Simulation summary

FeSeO4F in C2/c | r2SCAN+U | heat capacity at 50 K and constant volume: 21.7 J/(mol K) | heat capacity at 100 K and constant volume: 58.1 J/(mol K) | heat capacity at 200 K and constant volume: 105.0 J/(mol K) | heat capacity at 298 K and constant volume: 129.5 J/(mol K) | heat capacity at 600 K and constant volume: 158.9 J/(mol K) | heat capacity at 1000 K and constant volume: 168.0 J/(mol K)